At the AM05 level, TiSiO4 in I-4m2 shows a volume of the conventional unit cell of 121.3 Å³ and a number of formula units Z of 2.

According to LAK, CaCo$_{2}$SiGe in I4mm has a unit cell volume (10 atoms) of 157.4 Å³.

At the r2SCAN meta-GGA level, RbNa$_{5}$H$_{6}$ in P-62m shows a unit cell volume of 194.4 Å³ and a number of formula units Z of 1.

According to MACE-MPA-0 (machine-learned potential), ZrVB4 in Immm has a unit cell volume (Z = 2) of 109.9 Å³.

According to DFT (PBEsol), MgPtGe in Pnma has a volume of the conventional unit cell of 220.8 Å³ and a number of formula units Z of 4.

According to r2SCAN meta-GGA, PbMg$_{39}$O$_{40}$ in P-1 has a volume of the unit cell of 759.2 Å³ and a number of atoms in the cell of 80.

According to r2SCAN meta-GGA, InGa$_{3}$O$_{6}$ in R32 has a volume of the conventional unit cell (hexagonal axes) of 622.3 Å³ and a number of formula units Z of 6.

At the DFT (PBEsol) level, CoRh$_{2}$Se$_{4}$ in C2/m shows a conventional cell volume of 237.0 Å³ and a number of atoms in the cell of 14.

According to HSEsol, In2GaTe2Se in P-3m1 has a unit cell volume (6 atoms) of 154.5 Å³ and a volume per atom of 25.75 Å³.

At the HSE06 hybrid DFT level, Sc4ZrZn5 in P4/mmm shows a volume of the unit cell of 187.8 Å³ and a number of atoms in the cell of 10.

According to MACE-MPA-0+D3(BJ) (machine-learned potential), SnGe$_{2}$SiO$_{8}$ in P-1 has a unit-cell volume of 117.2 Å³, a number of formula units Z of 1 and a volume per atom of 9.769 Å³.

At the r2SCAN meta-GGA level, MnCo$_{2}$Ir$_{6}$ in Cmcm shows a volume of the unit cell (Z = 4) of 482.4 Å³.

According to r2SCAN meta-GGA, Ba$_{7}$As$_{3}$N$_{2}$ in I4/mmm has a conventional cell volume of 781.4 Å³, a number of formula units Z of 2 and a volume per atom of 32.56 Å³.

At the MACE-MPA-0 (machine-learned potential) level, SrMg$_{2}$P$_{2}$O$_{8}$ in R-3 shows a volume of the unit cell (hexagonal axes, Z = 3) of 461.5 Å³ and a volume per atom of 11.83 Å³.

At the BEEF-vdW level, ZrMnCoSn in F-43m shows a unit-cell volume of 248.5 Å³ and a number of formula units Z of 4.

At the SevenNet-0 (machine-learned potential) level, WTi$_{3}$Mo$_{2}$C$_{6}$ in C2/m shows a conventional cell volume (24 atoms) of 247.6 Å³ and a volume per atom of 10.32 Å³.

At the r2SCAN meta-GGA level, TiMnCoGe in F-43m shows a cell volume V of 192.0 Å³ and a number of atoms in the cell of 16.

According to r2SCAN+rVV10, Cs$_{2}$Se$_{5}$ in P2$_{1}$2$_{1}$2$_{1}$ has a cell volume of 971.9 Å³, a number of atoms in the cell of 28 and a volume per atom of 34.71 Å³.

According to DFT (PBEsol), Hf$_{3}$Ir in Pm-3n has a cell volume V (Z = 2) of 148.8 Å³.

At the PBE+D3(BJ) level, NbSnS$_{3}$Se in P3m1 shows a unit-cell volume (6 atoms) of 128.0 Å³.

At the DFT-LDA level, CaSnO$_{3}$ in R-3 shows a volume of the conventional unit cell (hexagonal axes) of 393.2 Å³, a number of atoms in the cell of 30 and a volume per atom of 13.11 Å³.

At the rVV10 level, C$_{6}$H$_{12}$N$_{4}$O$_{8}$Si in P-1 shows a unit cell volume of 609.4 Å³, a number of formula units Z of 2 and a volume per atom of 9.829 Å³.

According to PET-OMAD-S (machine-learned potential), CrB-type CaSi in Cmcm has a unit cell volume of 184.1 Å³, a number of formula units Z of 4 and a volume per atom of 23.01 Å³.

According to vdW-DF3-opt2, cubic Laves phase NdIr$_{2}$ has a cell volume V (Z = 8) of 445.9 Å³.

At the PET-OMat-S (machine-learned potential) level, W$_{2}$Ru$_{3}$Pt$_{3}$ in P-6m2 shows a unit-cell volume of 118.7 Å³ and a number of atoms in the cell of 8.

According to r2SCAN+rVV10, Na$_{2}$AgAlP$_{2}$ in Cmce has a cell volume V of 929.8 Å³ and a number of atoms in the cell of 48.

At the r2SCAN+D3(BJ) level, CaAg2Se4 in I41/a shows a cell volume V of 669.5 Å³ and a number of atoms in the cell of 28.

According to r2SCAN meta-GGA, Ta$_{4}$CoNi$_{3}$Si$_{4}$ in Pmm2 has a volume of the unit cell (Z = 1) of 179.8 Å³ and a volume per atom of 14.98 Å³.

According to PBE+U, Y$_{3}$FeO$_{6}$ in Cmc2$_{1}$ has a cell volume of 543.2 Å³ and a number of formula units Z of 4.

At the r2SCAN+rVV10 level, CsK$_{3}$Sn$_{2}$Cl$_{8}$ in P1 shows a volume of the conventional unit cell (14 atoms) of 421.8 Å³.

According to DFT (PBE), B1 InN has a conventional cell volume (8 atoms) of 106.6 Å³.

At the DFT-LDA level, YPd$_{2}$ in Fd-3m shows a unit cell volume (24 atoms) of 424.2 Å³.